First-principles data

formula	space group	case	theory	result
Tb5O4(SeO3)2Cl3	C2/m	-	r2SCAN	m_e* 1.70 m_0
CaAu3BiF2	Pm	-	r2SCAN	magnetic moment per atom 0.00 μ_B/atom
Ba2Rh2Zn	R-3m	+1.6% biaxial strain parallel to (10-10), zero out-of-plane strain	PBEsol	shortest bond length from Rh to its first coordination sphere 2.584 Å
LaAg2Al	P63/mmc	-	r2SCAN	bandwidth of hyperbolic dispersion 0.00 eV; ⟨ε_2^inter⟩ (800–2500 nm) 25